Computed values

| formula | symmetry | functional | result |
|---|---|---|---|
| CoNiAl | F-43m | SevenNet-l3i5 (machine-learned potential) | unit cell volume (Z = 4) 160.4 Å³ |
| C14H14CdN4S2 | P21/c | r2SCAN+rVV10 | unit cell volume (Z = 2) 784.7 Å³ |
| Sc4N2Te3 | Pnma | r2SCAN+rVV10 | unit cell volume 806.7 Å³; number of atoms in the cell 36; volume per atom 22.41 Å³ |
| Sc7ZrN8 | Fm-3m | r2SCAN | unit cell volume 732.2 Å³; number of atoms in the cell 64 |
| Rb2Li5TlCo6W4O22 | P3 | r2SCAN+U | unit cell volume (Z = 1) 608.0 Å³ |
| CdHg2STe2 | P3m1 | Stillinger-Weber (force field) | unit cell volume (Z = 1) 183.3 Å³ |
| Cd2O(O2) | P21/c | r2SCAN | unit cell volume 132.8 Å³; number of atoms in the cell 10 |
| fcc metallic lithium | - | PBE | unit cell volume (4 atoms) 80.94 Å³ |